When CmTiO4 (P2/c) is calculated with r2SCAN, the formation energy per atom including spin-orbit coupling is -3.145 eV per atom and the DOS at EF with SOC is 0.38 per eV per atom.